When Li2BaHfCl8 in C2/m is calculated with r2SCAN+rVV10 shifted to the HSE06 gap, the refractive index at long wavelengths is 1.75, the electronic permittivity is 3.07, the refractive index at 589 nm is 1.78, the birefringence at long wavelengths is 0.049, the birefringence at 589 nm is 0.055 and the Abbe number is 34.